r²SCAN predicts that GeSi₅N₈ [No. 166] has a cell volume V (hexagonal axes) of 357.9 Å³ and a number of formula units Z of 3.
HSE06 gives Pb₅MgSe₃Te₃ [No. 156] a volume of the conventional unit cell (Z = 1) of 363.6 Å³.
r²SCAN predicts that MnCu [No. 123] has a volume of the conventional unit cell of 26.64 Å³ and a number of formula units Z of 1.
r²SCAN predicts that WPt₄Cu [No. 12] has a unit-cell volume of 177.2 Å³ and a number of atoms in the cell of 12.
SevenNet-0 (machine-learned potential) predicts that ordered Zr₀.₅Ti₀.₅Si₂ [No. 12] has a cell volume V of 374.3 Å³, a number of atoms in the cell of 24 and a volume per atom of 15.60 Å³.
r²SCAN gives rocksalt yttrium(III) nitride a unit-cell volume (Z = 4) of 117.4 Å³.
PBEsol gives In4N3Cl3 [Cm] a unit cell volume of 411.8 Å³, a number of atoms in the cell of 20 and a volume per atom of 20.59 Å³.
PBEsol gives Zr₂N₂O [No. 12] a conventional cell volume of 273.8 Å³ and a number of atoms in the cell of 20.
r2SCAN+rVV10 predicts that SbS₂ [No. 12] has a unit cell volume (12 atoms) of 301.6 Å³.
GFN1-xTB (tight binding) predicts that Ga₂AlBAs₄ [No. 6] has a unit cell volume of 162.5 Å³, a number of formula units Z of 1 and a volume per atom of 20.32 Å³.
PBEsol+U gives NiY2GeO6 [R-3] a conventional cell volume (hexagonal axes, 30 atoms) of 324.1 Å³.
r²SCAN predicts that MgTiSiO₅ [No. 9] has a cell volume of 355.4 Å³, a number of formula units Z of 4 and a volume per atom of 11.11 Å³.
r2SCAN+rVV10 gives Na₃LuBr₆ [No. 5] a conventional cell volume (20 atoms) of 589.6 Å³.
HSE06 gives BiVO₂(SeO₃)₂ [No. 14] (remark: it relaxed far from the starting structure) a unit-cell volume (96 atoms) of 1395 Å³.
r2SCAN+rVV10 predicts that Ni4Bi2S [P4/mmm] has a unit-cell volume (7 atoms) of 131.5 Å³.
r²SCAN predicts that hcp metallic silver [No. 194] has a unit cell volume (2 atoms) of 34.63 Å³ and a volume per atom of 17.32 Å³.
r2SCAN+rVV10 gives Cs₂HgSnTe₄ [No. 121] a volume of the unit cell of 620.5 Å³ and a number of atoms in the cell of 16.
r²SCAN gives GaB₂N₃ [No. 156] a conventional cell volume of 45.84 Å³ and a number of formula units Z of 1.
PBE gives FeNi [No. 221] a unit-cell volume of 23.23 Å³ and a number of atoms in the cell of 2.
PBEsol gives SrPbHf₂O₆ [No. 44] a unit cell volume (Z = 2) of 272.8 Å³ and a volume per atom of 13.64 Å³.
HSE06+D3(BJ) predicts that Sc2GeS4 [R-3m] has a unit cell volume (hexagonal axes, 21 atoms) of 449.9 Å³.
SCAN gives TiW₂NbC₄ [No. 25] a unit cell volume of 85.95 Å³, a number of atoms in the cell of 8 and a volume per atom of 10.74 Å³.
MS-PBEl gives ZnZr₃ [No. 187] a unit-cell volume of 85.55 Å³, a number of formula units Z of 1 and a volume per atom of 21.39 Å³.
r2SCAN+rVV10 predicts that LiLuTe₂ [No. 166] has a volume of the conventional unit cell (hexagonal axes) of 328.3 Å³, a number of atoms in the cell of 12 and a volume per atom of 27.36 Å³.
PET-OMAD-S+D3(BJ) (machine-learned potential) gives Mg2Cd3S5 [Imm2] a volume of the conventional unit cell (20 atoms) of 462.5 Å³ and a volume per atom of 23.13 Å³.
PBEsol gives HfSe [No. 194] a unit cell volume (Z = 2) of 74.64 Å³.
r2SCAN+rVV10 predicts that TaNbS₄ [No. 51] has a volume of the unit cell of 235.0 Å³, a number of formula units Z of 2 and a volume per atom of 19.58 Å³.
PET-OMat-S (machine-learned potential) predicts that Zr₈MnNi [No. 12] has a cell volume (Z = 2) of 408.1 Å³.
AM05 predicts that Ca₄Zn [No. 139] has a unit cell volume of 325.4 Å³ and a number of atoms in the cell of 10.
r2SCAN+U predicts that RhVOF₄ [No. 9] has a volume of the conventional unit cell of 1628 Å³, a number of formula units Z of 20 and a volume per atom of 11.63 Å³.
PBEsol predicts that RbLi₂BrCl₂ [No. 71] has a unit cell volume of 285.8 Å³ and a number of formula units Z of 2.
r²SCAN predicts that Au2SnSb [R3m] has a unit cell volume (hexagonal axes, Z = 3) of 283.6 Å³.